Simulation summary

| compound | space group | case | theory | remark | result |
|---|---|---|---|---|---|
| NaFr$_{3}$Br$_{4}$ | No. 65 | - | r2SCAN+rVV10 | - | electron effective mass 0.36 m_0 |
| Pt$_{5}$RhNi$_{2}$ | No. 55 | - | DFT (r2SCAN) | - | Ni quadrupolar asymmetry parameter η$_{Q}$ 0.82; EFG V$_{zz}$ (Rh) -1.72 ×10²¹ V/m² |
| NaBN$_{2}$H$_{6}$ | No. 14 | - | DFT (r2SCAN) | - | average Bader volume of Na 9.7 Å3; average Bader volume of B 2.9 Å3; average Bader volume of N 14.4 Å3; average Bader volume of H 8.0 Å3 |
| Sr4AlMoO8 | Cmmm | - | r2SCAN+U shifted to the HSE06 gap | - | n$_{∞}$ 2.07; electronic part of the relative permittivity (ε$_{el}$) 4.30; refractive index at 589 nm 2.18; long-wavelength Δn 0.055; optical anisotropy Δn (589 nm) 0.109; direct optical absorption onset E$_{onset}$ at 1 μm⁻¹ 2.25 eV |
| Li$_{2}$GeO$_{3}$ | No. 36 | electrons | HSE06 + spin-orbit coupling | - | maximum power factor divided by relaxation time at 300 K 3.0 ×10¹⁰ W/(m K² s); maximum power factor divided by relaxation time at 600 K 8.3 ×10¹⁰ W/(m K² s); maximum power factor divided by relaxation time at 900 K 15 ×10¹⁰ W/(m K² s) |
| Pu$_{3}$Fe$_{2}$N$_{6}$ | No. 139 | - | DFT (r2SCAN) | - | magnetic moment 0.03 μB/atom |
| Ga$_{2}$Cu$_{2}$STe$_{3}$ | No. 5 | +2% isotropic strain within the (001) plane | hybrid DFT (HSE06) | - | cell length a 13.21 Å; length of lattice vector b 6.028 Å; c-axis lattice parameter 5.785 Å; ρ$_{calc}$ 5.482 g/cc; mean nearest-neighbour distance 2.455 Å; shortest Ga–neighbor distance in the first coordination shell 2.368 Å |
| CeMg2Si2-type Pd$_{2}$BaAs$_{2}$ | - | electrons | r2SCAN + spin-orbit coupling | The undoped crystal's own electrons and holes change the coefficient by 10 μV/K or more up to 10²¹ per cm³ at 300 K, up to 10²¹ at 600 K and up to 10²¹ at 900 K, and the second set's often at heavier doping and lower temperature too. Those values hang on the overlap, and on giving electrons and holes the same relaxation time. r2SCAN can close a real gap | S at carrier concentration 1e+18 cm⁻³ and T = 900 K -16 uV/K; S at carrier concentration 1e+19 cm⁻³ and T = 900 K -16 uV/K; S at carrier concentration 1e+20 cm⁻³ and T = 900 K -15 uV/K; S at carrier concentration 1e+21 cm⁻³ and T = 900 K -12 uV/K |
| BiGa$_{2}$Ca$_{6}$ | No. 71 | - | DFT (r2SCAN) | - | per-atom electron population of the occupied Bi(6p) states 4.7; Bi 6p-band center vs. E$_{F}$ (occupied states) -2.54 eV |
| GdInSe2 | R-3m | - | PBEsol+SOC | - | magnetic moment 1.74 μB/atom |
| Ga$_{2}$NiLa$_{5}$ | No. 55 | (010) slab, top layer Ga, then La | DFT (r2SCAN) | - | work function φ 3.02 eV |
| Zn$_{4}$CdO$_{5}$ | No. 156 | - | DFT (r2SCAN) | - | maximum local magnetic moment 0.23 μ_B; μ$_{0M}$ 0.00 T; absolute value of the spin polarization at E$_{F}$ 60 %; FM stabilisation energy against the most favourable competing order 16 meV per magnetic atom |